First-principles data

Crystal & Space group & Theory & Result \\
\hline
SrPd2Ge & Pmmn & r2SCAN meta-GGA & unscreened intraband plasma energy 4.31 eV; lowest principal unscreened plasma frequency 1.25 eV; lowest plasmon frequency 11.68 eV; localized surface plasmon resonance quality factor −ε1/ε2 at 633 nm 0.03; total solar absorptance of an opaque surface 43 %; visible light transmission (VLT) through a 10 nm film 36 % \\
CaLa2ScBi4 & #10 & r²SCAN+rVV10 & unscreened intraband plasma energy 2.60 eV; lowest principal unscreened plasma frequency 2.32 eV; lowest plasmon frequency 13.50 eV; total solar absorptance of an opaque surface 59 %; visible light transmission (VLT) through a 10 nm film 43 %; bandwidth of hyperbolic dispersion 0.00 eV \\
AuSbSe & #6 & r2SCAN meta-GGA & unscreened intraband plasma energy 5.10 eV; lowest principal unscreened plasma frequency 2.14 eV; lowest plasmon frequency 15.54 eV; localized surface plasmon resonance quality factor −ε1/ε2 at 633 nm 0.11; total solar absorptance of an opaque surface 37 %; visible light transmission (VLT) through a 10 nm film 23 % \\
Pd2ZrGa & #225 & r2SCAN meta-GGA & unscreened intraband plasma energy 4.38 eV; lowest plasmon frequency 13.79 eV; total solar absorptance of an opaque surface 46 %; visible light transmission (VLT) through a 10 nm film 37 %; interband ε2 averaged over 800–2500 nm 32 \\
Ni5In3Ge2 & #63 & r2SCAN meta-GGA & unscreened intraband plasma energy 4.50 eV; lowest principal unscreened plasma frequency 3.19 eV; lowest plasmon frequency 14.46 eV; localized surface plasmon resonance quality factor −ε1/ε2 at 633 nm 0.01; total solar absorptance of an opaque surface 44 %; visible light transmission (VLT) through a 10 nm film 32 % \\
BaPtAuSb2 & P21/m & r²SCAN+rVV10 & unscreened intraband plasma energy 3.79 eV; lowest principal unscreened plasma frequency 2.50 eV; lowest plasmon frequency 11.58 eV; total solar absorptance of an opaque surface 44 %; visible light transmission (VLT) through a 10 nm film 35 %; bandwidth of hyperbolic dispersion 0.00 eV \\
HfTa8Nb2 & #12 & r2SCAN meta-GGA & unscreened intraband plasma energy 6.10 eV; lowest principal unscreened plasma frequency 5.31 eV; lowest plasmon frequency 21.25 eV; localized surface plasmon resonance quality factor −ε1/ε2 at 633 nm 0.71; total solar absorptance of an opaque surface 32 %; visible light transmission (VLT) through a 10 nm film 42 % \\
TiNbAuZn & #47 & r2SCAN meta-GGA & unscreened intraband plasma energy 4.73 eV; lowest principal unscreened plasma frequency 4.43 eV; lowest plasmon frequency 4.83 eV; width of the transparency window above the plasmon 0.00 eV; localized surface plasmon resonance quality factor −ε1/ε2 at 633 nm 0.18; total solar absorptance of an opaque surface 37 % \\
YMg2Cu3 & #194 & r2SCAN meta-GGA & unscreened intraband plasma energy 4.73 eV; lowest principal unscreened plasma frequency 4.29 eV; lowest plasmon frequency 11.72 eV; localized surface plasmon resonance quality factor −ε1/ε2 at 633 nm 1.2; total solar absorptance of an opaque surface 31 %; visible light transmission (VLT) through a 10 nm film 41 % \\
SrCu2AgSb2 & #164 & r2SCAN meta-GGA & unscreened intraband plasma energy 3.40 eV; lowest principal unscreened plasma frequency 2.24 eV; lowest plasmon frequency 13.01 eV; total solar absorptance of an opaque surface 55 %; visible light transmission (VLT) through a 10 nm film 35 %; bandwidth of hyperbolic dispersion 0.20 eV \\
Lu4CoB13 & P4/mnc & r2SCAN meta-GGA & unscreened intraband plasma energy 2.77 eV; lowest principal unscreened plasma frequency 2.57 eV; lowest plasmon frequency 19.45 eV; total solar absorptance of an opaque surface 48 %; visible light transmission (VLT) through a 10 nm film 37 %; bandwidth of hyperbolic dispersion 0.00 eV \\
ZrCu4Ag & #216 & r2SCAN meta-GGA & unscreened intraband plasma energy 4.06 eV; lowest plasmon frequency 10.12 eV; localized surface plasmon resonance quality factor −ε1/ε2 at 633 nm 0.13; total solar absorptance of an opaque surface 39 %; visible light transmission (VLT) through a 10 nm film 24 %; interband ε2 averaged over 800–2500 nm 44 \\